According to r2SCAN+U, low-temperature tetragonal (LTT) Nd2NiO4 (remark: 4f levels left out) has an E_above_hull of 26 meV per atom, a ρ of 7.41 g/cm^3 and a net magnetic moment excluding 4f moments of 0.00 μB per formula unit.
At the r2SCAN+rVV10 level, C13H19ClO4 (P21) shows a minimum C–H interatomic distance of 1.09 angstrom, a minimum C–C interatomic distance of 1.33 angstrom, a minimum C–O interatomic distance of 1.42 angstrom and a minimum C–Cl interatomic distance of 1.82 angstrom.
According to revPBE+D3, AgPd(IO3)3 (P-1) has a formation energy from the elements of -0.21 eV/atom.
According to r²SCAN, LaAu4Zn6 (P-6m2) has a width of the energy range where the principal components of Re ε differ in sign of 0.00 eV and a mean ε2 over 800–2500 nm (interband only, no Drude term) of 51.
At the MACE-MPA-0 (machine-learned potential) level, Li2MgCdSb2 (P-4m2) shows a softest optical mode frequency at q = 0 (negative if unstable) of 49.15 1/cm.
According to r2SCAN+U, LiNbO3-type MnSnO3 has a magnetic moment of 0.00 Bohr magnetons per atom.
At the r2SCAN with HSE06 band edges level, a ZrN/H-terminated diamond(100) Schottky junction (remark: this method failed its lab check) shows a Schottky barrier height for electrons of 2.92 eV and a Schottky barrier height for holes of 2.38 eV.
At the GGA-PBEsol level, NbRuZn (P63/mmc) shows a softest optical mode frequency at q = 0 (negative if unstable) of -161.2 1/cm.